Calculated properties

formula; space group; theory; remark; result
monoclinic As₂Se₃; C2/m, No. 12; r2SCAN with spin–orbit coupling; The undoped crystal's own electrons and holes change the coefficient by 10 μV/K or more up to 10¹⁸ per cm³ at 600 K and up to 10¹⁹ at 900 K, and the second set's often at heavier doping and lower temperature too. Those values, of which some even have their sign reversed, hang on the gap, and on giving electrons and holes the same relaxation time. r2SCAN usually makes a gap too narrow. HSE06 gives these bands a gap of 1.03 eV; "σ/τ (undoped, 600 K) 0.013 ×10¹⁸ per Ω m s; σ/τ (undoped, 900 K) 0.23 ×10¹⁸ per Ω m s"
rhombohedral ordered Mg₀.₅Zn₀.₅Te; R3m, No. 160; r2SCAN with spin–orbit coupling; -; "undoped conductivity σ along lattice vector a divided by scattering time τ at 900 K 0.00018 ×10¹⁸ per Ω m s; undoped conductivity σ along lattice vector c divided by scattering time τ at 900 K 9e-05 ×10¹⁸ per Ω m s"
tetragonal TbSF; P4/nmm, No. 129; r2SCAN with spin–orbit coupling; -; σ/τ (undoped, 900 K) 0.00026 ×10¹⁸ per Ω m s
hexagonal Ba₃AsN; P6₃/mmc, No. 194; r2SCAN with spin–orbit coupling; The undoped crystal's own electrons and holes change the coefficient by 10 μV/K or more up to 10¹⁸ per cm³ at 900 K, and the second set's often at heavier doping and lower temperature too. Those values hang on the gap, and on giving electrons and holes the same relaxation time. r2SCAN usually makes a gap too narrow. HSE06 gives these bands a gap of 1.40 eV; "undoped conductivity σ along lattice vector a divided by scattering time τ at 600 K 0.00014 ×10¹⁸ per Ω m s; undoped conductivity σ along lattice vector a divided by scattering time τ at 900 K 0.0085 ×10¹⁸ per Ω m s; undoped conductivity σ along lattice vector c divided by scattering time τ at 600 K 0.00014 ×10¹⁸ per Ω m s; undoped conductivity σ along lattice vector c divided by scattering time τ at 900 K 0.0068 ×10¹⁸ per Ω m s"
tetragonal TaSiAs; P4/nmm, No. 129; HSE06 with spin–orbit coupling; -; "σ/τ (undoped, 300 K) 110 ×10¹⁸ per Ω m s; σ/τ (undoped, 600 K) 120 ×10¹⁸ per Ω m s; σ/τ (undoped, 900 K) 130 ×10¹⁸ per Ω m s"
orthorhombic AgPS; Pnma, No. 62; r2SCAN with spin–orbit coupling; The undoped crystal's own electrons and holes change the coefficient by 10 μV/K or more up to 10¹⁹ per cm³ at 600 K and up to 10²⁰ at 900 K, and the second set's often at heavier doping and lower temperature too. Those values, of which some even have their sign reversed, hang on the gap, and on giving electrons and holes the same relaxation time. r2SCAN usually makes a gap too narrow. HSE06 gives these bands a gap of 0.89 eV; "undoped conductivity σ along lattice vector a divided by scattering time τ at 300 K 0.00082 ×10¹⁸ per Ω m s; undoped conductivity σ along lattice vector a divided by scattering time τ at 600 K 0.063 ×10¹⁸ per Ω m s; undoped conductivity σ along lattice vector a divided by scattering time τ at 900 K 0.31 ×10¹⁸ per Ω m s; conductivity-to-relaxation-time ratio (undoped, b direction, 300 K) 0.011 ×10¹⁸ per Ω m s; conductivity-to-relaxation-time ratio (undoped, b direction, 600 K) 0.88 ×10¹⁸ per Ω m s; conductivity-to-relaxation-time ratio (undoped, b direction, 900 K) 4.6 ×10¹⁸ per Ω m s"
tetragonal SrZnBi₂; I4/mmm, No. 139; HSE06 with spin–orbit coupling; -; "undoped conductivity σ along lattice vector a divided by scattering time τ at 300 K 81 ×10¹⁸ per Ω m s; undoped conductivity σ along lattice vector a divided by scattering time τ at 600 K 130 ×10¹⁸ per Ω m s; undoped conductivity σ along lattice vector a divided by scattering time τ at 900 K 180 ×10¹⁸ per Ω m s; undoped conductivity σ along lattice vector c divided by scattering time τ at 300 K 6.4 ×10¹⁸ per Ω m s; undoped conductivity σ along lattice vector c divided by scattering time τ at 600 K 9.0 ×10¹⁸ per Ω m s; undoped conductivity σ along lattice vector c divided by scattering time τ at 900 K 11 ×10¹⁸ per Ω m s"
MgCdGe2As4; I-4; HSE06 with spin–orbit coupling; -; "undoped conductivity σ along lattice vector a divided by scattering time τ at 600 K 5.6e-05 ×10¹⁸ per Ω m s; undoped conductivity σ along lattice vector a divided by scattering time τ at 900 K 0.0041 ×10¹⁸ per Ω m s; undoped conductivity σ along lattice vector c divided by scattering time τ at 600 K 5.7e-05 ×10¹⁸ per Ω m s; undoped conductivity σ along lattice vector c divided by scattering time τ at 900 K 0.0040 ×10¹⁸ per Ω m s"